{"formula": "Rb2UO2Cl4·2H2O", "sg": "P-1", "xc": "hybrid DFT (HSE06)", "electronic permittivity": 2.48, "refractive index": 1.58, "birefringence": 0.072, "reflectance below the gap": 0.050, "electronic polarisability [Å³ per formula unit]": 23.6}
{"formula": "monoclinic CaSnGeO5", "sg": "C2/c", "xc": "hybrid DFT (HSE06)", "electronic permittivity": 3.31, "refractive index": 1.82, "birefringence": 0.051, "reflectance below the gap": 0.084, "electronic polarisability [Å³ per formula unit]": 10.7}
{"formula": "monoclinic CaBi2RuO6", "sg": "C2", "xc": "r²SCAN and HSE06", "electronic permittivity": 5.78, "ionic permittivity": 44.6, "refractive index": 2.40, "birefringence": 0.141, "reflectance below the gap": 0.170, "electronic polarisability [Å³ per formula unit]": 20.5}
{"formula": "hexagonal SrNb4O11", "sg": "P6_322", "xc": "hybrid DFT (HSE06)", "electronic permittivity": 5.07, "refractive index": 2.25, "birefringence": 0.067, "reflectance below the gap": 0.148, "electronic polarisability [Å³ per formula unit]": 29.0}
{"formula": "cubic Mg6VO8", "sg": "Fm-3m", "xc": "r²SCAN+U and HSE06", "electronic permittivity": 3.27, "ionic permittivity": 7.33, "refractive index": 1.81, "birefringence": 0.000, "reflectance below the gap": 0.083, "electronic polarisability [Å³ per formula unit]": 15.2}
{"formula": "triclinic BaFe2(PO4)2", "sg": "P1", "xc": "hybrid DFT (HSE06)", "electronic permittivity": 3.12, "refractive index": 1.77, "birefringence": 0.085, "reflectance below the gap": 0.077, "electronic polarisability [Å³ per formula unit]": 16.0}
{"formula": "MgW4O12", "sg": "P1", "xc": "r²SCAN+U and HSE06", "electronic permittivity": 10.5, "ionic permittivity": 28.7, "refractive index": 3.24, "birefringence": 0.574, "reflectance below the gap": 0.279, "electronic polarisability [Å³ per formula unit]": 37.6}
{"formula": "LiNbO3-type FeScO3", "sg": "R3c", "xc": "hybrid DFT (HSE06)", "electronic permittivity": 4.93, "refractive index": 2.22, "birefringence": 0.066, "reflectance below the gap": 0.144, "electronic polarisability [Å³ per formula unit]": 7.37}
{"formula": "rhombohedral ZnBeS2", "sg": "R3m", "xc": "hybrid DFT (HSE06)", "electronic permittivity": 5.03, "refractive index": 2.24, "birefringence": 0.021, "reflectance below the gap": 0.147, "electronic polarisability [Å³ per formula unit]": 9.30}
{"formula": "tetragonal SrMg3SiN4", "sg": "I4_1/a", "xc": "DFT (r2SCAN)", "electronic permittivity": 4.66, "ionic permittivity": 12.3, "refractive index": 2.16, "birefringence": 0.061, "reflectance below the gap": 0.135, "electronic polarisability [Å³ per formula unit]": 14.7}
{"formula": "monoclinic Sr2AgGaF8", "sg": "C2/m", "xc": "DFT (r2SCAN)", "electronic permittivity": 2.27, "ionic permittivity": 5.63, "refractive index": 1.51, "birefringence": 0.037, "reflectance below the gap": 0.041, "electronic polarisability [Å³ per formula unit]": 13.1}
{"formula": "cubic antiperovskite Ca3BiN", "xc": "hybrid DFT (HSE06)", "electronic permittivity": 9.14, "refractive index": 3.02, "birefringence": 0.000, "reflectance below the gap": 0.253, "electronic polarisability [Å³ per formula unit]": 20.3}
{"formula": "triclinic Rb2Cu(H2P2O7)2·2H2O", "sg": "P-1", "xc": "r²SCAN and HSE06", "electronic permittivity": 2.26, "ionic permittivity": 2.91, "refractive index": 1.50, "birefringence": 0.041, "reflectance below the gap": 0.040, "electronic polarisability [Å³ per formula unit]": 26.7}
{"formula": "orthorhombic Zr11VO24", "sg": "Pmm2", "xc": "hybrid DFT (HSE06)", "electronic permittivity": 4.85, "refractive index": 2.20, "birefringence": 0.115, "reflectance below the gap": 0.141, "electronic polarisability [Å³ per formula unit]": 54.1}
{"formula": "AgInAl4Se8", "sg": "C2", "xc": "r²SCAN and r²SCAN+rVV10", "electronic permittivity": 6.01, "ionic permittivity": 2.82, "refractive index": 2.45, "birefringence": 0.027, "reflectance below the gap": 0.177, "electronic polarisability [Å³ per formula unit]": 52.7}
{"formula": "triclinic PtAuF6", "sg": "P-1", "xc": "r²SCAN and HSE06", "electronic permittivity": 3.29, "ionic permittivity": 2.09, "refractive index": 1.81, "birefringence": 0.189, "reflectance below the gap": 0.084, "electronic polarisability [Å³ per formula unit]": 11.6}